First-principles data

Within r2SCAN meta-GGA, strontium thioaluminate (space group Cccm, orthorhombic) (300 K) is found to have a heat-carrier mean free path (median) of 15 nm, a median speed of heat-carrying phonons of 2.9 km s⁻¹ and a thermal-conductivity-weighted median phonon lifetime of 5.1 ps. Within r2SCAN meta-GGA, η2-CuAl (300 K) is found to have a heat-carrier mean free path (median) of 47 nm, a median speed of heat-carrying phonons of 3.4 km s⁻¹ and a thermal-conductivity-weighted median phonon lifetime of 12 ps.